{"compound": "melt-quenched amorphous Al42.86N14.29O42.86", "system": "point defect La_Al", "method": "HSE06", "remark": "this method failed its lab check in oxides; a learned potential made the glass; often metastable; the carrier often lies away from the defect", "site-to-site standard deviation of the ε(0/-1) transition level relative to the valence band maximum [eV]": 0.58}
{"compound": "amorphous ZrSiO4", "system": "Fe on Si's site", "method": "HSE06", "remark": "this method failed its lab check; a learned potential made the glass; the carrier often lies away from the defect", "site-to-site standard deviation of the ε(+1/-1) transition level relative to the valence band maximum [eV]": 0.35}
{"compound": "melt-quenched amorphous Hf33.33O66.67", "system": "point defect Zn_i", "method": "HSE06", "remark": "this method failed its lab check; a learned potential made the glass", "site-to-site standard deviation of the ε(+2/+1) transition level relative to the valence band maximum [eV]": 0.24, "site-to-site standard deviation of the ε(+1/0) transition level relative to the valence band maximum [eV]": 0.14, "site-to-site standard deviation of the ε(+2/0) transition level relative to the valence band maximum [eV]": 0.18}